Computed values

Ti3TaN2 (Cmcm, no. 63) by r2SCAN => net moment per formula unit 0.00 μB
Sr2ZrVS6 (P-3m1) by PBE (remark: another spin order may be lower) => total spin moment 0.61 μB per formula unit
inverse Heusler Mn2CoGa by PBE => magnetic moment 2.01 μB per formula unit
Sc6V6C2NH (Ima2) by r2SCAN (remark: the magnetic order is undecided) => magnetic moment 0.70 μB per formula unit
Li2LaSb (Fm-3m) by PBE => net moment 0.00 μB/formula unit
Ti10Ga3PbSnC6 (P3m1) by PBEsol => net magnetic moment 0.00 μB per formula unit
SbI3 (Pnma) by r2SCAN+D4 => net moment 0.00 μB per formula unit
SrAu3Ge (P4mm, no. 99) by PBE => total magnetic moment 0.00 μB per formula unit
NbSbO5 (Cc, no. 9) by PBEsol => net magnetic moment 0.00 μB per formula unit
MnW3B8 (Fmmm, no. 69) by PBEsol (remark: not the ground state) => magnetic moment 3.23 μB per formula unit
NdAuPb (P63/mmc, no. 194) by PBEsol (remark: another spin order may be lower) => total spin moment 3.71 μB per formula unit
Na2La2Sb2O (I4/mmm, no. 139) by r2SCAN => total spin moment 0.00 μB per formula unit
YNi2O6 (P-31m, no. 162) by WC => magnetic moment per formula unit 0.66 μB
Li2B2Se5 (C2/c, no. 15) by r2SCAN => net moment 0.00 μB/formula unit
Mg2FeScMo2O8 (Pmma) by HSE06 => net magnetic moment 0.00 μB/formula unit
HfTa2Te6 (C2/m, no. 12) by r2SCAN+D4 => magnetic moment per formula unit 0.00 μB
LuBeF5 (Pnma) by PBE0 => net moment 0.00 μB per formula unit
BeGa2S4 (I-42m) by r2SCAN => net moment 0.00 μB per formula unit
Sm2TiAlO6 (P4/mmm) by SCAN (remark: another spin order may be lower) => total spin moment 10.99 μB/formula unit
Al3Mo8N16 (P2/m, no. 10) by r2SCAN => total spin moment 0.00 μB/formula unit
Fe7Si (I4/mmm, no. 139) by PBEsol => net moment per formula unit 13.50 μB
Ru4CoNi3 (Imm2, no. 44) by PBEsol (remark: another spin order may be lower) => total magnetic moment 1.09 μB per formula unit
IrGa3 (Pnma, no. 62) by r2SCAN => total spin moment per formula unit 0.00 μB
MoCo (P4/mmm, no. 123) by LDA (remark: other calculations of this phase find no net moment) => magnetic moment 1.22 μB/formula unit